HfSi2O6 in C2
functional: PET-OMat-S (machine-learned potential)
unit cell volume (18 atoms): 292.1 Å³

RhPtCuAl in F-43m
functional: DFT (PBE)
cell volume: 228.6 Å³
number of formula units Z: 4

CuGaCl4 in P-42c
functional: DFT (r2SCAN)
cell volume V: 299.6 Å³
number of atoms in the cell: 12

Ca2Ag6Ga3 in P-62m
functional: DFT (r2SCAN)
unit cell volume (11 atoms): 226.9 Å³
volume per atom: 20.63 Å³

HfTaCd in P4/nmm
functional: DFT (PBEsol)
unit cell volume: 118.4 Å³
number of formula units Z: 2

MgMnTe2 in P3m1
functional: r²SCAN+rVV10
unit cell volume (4 atoms): 127.2 Å³
volume per atom: 31.81 Å³

SrMgSbH in P3m1
functional: hybrid DFT (HSE06)
cell volume V (Z = 1): 94.00 Å³

alpha-Li3Sb
functional: hybrid DFT (HSE06)
cell volume (Z = 2): 155.8 Å³

Sr2Rh4InBi3 in P-4m2
functional: DFT (r2SCAN)
unit cell volume: 235.1 Å³
number of atoms in the cell: 10
volume per atom: 23.51 Å³

InAlSe2 in C2/c
functional: DFT (r2SCAN)
volume of the unit cell (16 atoms): 437.7 Å³
volume per atom: 27.36 Å³

MgHfFe2Pt2 in Imm2
functional: MACE-MPA-0 (machine-learned potential)
volume of the unit cell: 188.0 Å³
number of atoms in the cell: 12

inverse perovskite Ti3InN
functional: DFT (PBEsol)
cell volume V: 71.51 Å³
number of formula units Z: 1

zinc-blende SiGe in F-43m
functional: DFT (PBEsol)
conventional cell volume: 171.6 Å³
number of formula units Z: 4

La2MnVO6 in Fm-3m
functional: DFT (PBE)
remark: not the ground state
volume of the conventional unit cell (Z = 4): 481.6 Å³
volume per atom: 12.04 Å³

WTa4 in C2/m
functional: DFT (r2SCAN)
conventional cell volume: 176.0 Å³
number of atoms in the cell: 10

Ca2Y2BeN4 in P4/nmm
functional: DFT (r2SCAN)
conventional cell volume (18 atoms): 259.9 Å³
volume per atom: 14.44 Å³

RbGeSbBr6 in P312
functional: DFT (r2SCAN)
unit cell volume: 346.2 Å³
number of formula units Z: 1

Na4In2PSb in Amm2
functional: optB88-vdW
cell volume (16 atoms): 429.2 Å³

Sc3InGaN5 in Imm2
functional: DFT (r2SCAN)
cell volume V: 227.2 Å³
number of atoms in the cell: 20
volume per atom: 11.36 Å³

Si3C in P-4m2
functional: DFT (PBE)
volume of the conventional unit cell: 59.49 Å³
number of formula units Z: 1

AgHIBr in R3m
functional: r²SCAN+rVV10
volume of the unit cell (hexagonal axes, 12 atoms): 358.2 Å³

Tb2VB4 in Ibam
functional: DFT (PBE)
volume of the conventional unit cell (Z = 4): 438.8 Å³

B2Al3N4P in I-4m2
functional: PBEsol+D3(BJ)
unit cell volume: 192.1 Å³
number of formula units Z: 2

YTiTa2O8 in I-4
functional: MACE-MPA-0 (machine-learned potential)
cell volume V: 273.6 Å³
number of atoms in the cell: 24

MgAs2P2 in P21/c
functional: DFT (r2SCAN)
cell volume V (Z = 2): 216.5 Å³
volume per atom: 21.65 Å³

La5IrGa2 in Pbam
functional: DFT (r2SCAN)
cell volume: 476.3 Å³
number of formula units Z: 2

Zn2PCl2 in C2/m
functional: MACE-MPA-0 (machine-learned potential)
unit-cell volume (20 atoms): 429.9 Å³

H3CdSBr3 in P1
functional: PET-MAD-S 1.6+D3(BJ) (machine-learned potential)
conventional cell volume: 181.7 Å³
number of formula units Z: 1

BaMgNiH4 in P213
functional: DFT (r2SCAN)
unit cell volume: 357.6 Å³
number of formula units Z: 4

La3YBi3Sb in Amm2
functional: DFT (PBEsol)
volume of the conventional unit cell: 537.0 Å³
number of formula units Z: 2

Cr3Ga in Pm-3n
functional: DFT (PBEsol)
volume of the unit cell: 93.27 Å³
number of atoms in the cell: 8

Zr4Si3GeTe2Se2 in Fmm2
functional: MACE-MPA-0 (machine-learned potential)
remark: doubtful: it relaxed to a cell whose proportions differ from the given one's by over 8%
cell volume: 961.8 Å³
number of formula units Z: 4